{"compound": "Co3NiSi8", "space_group": "Pm-3m", "method": "GGA-PBEsol", "remark": "doubtful", "energy of mixing from CoSi2 and NiSi2 in the Fm-3m structure [meV/atom]": -23.39}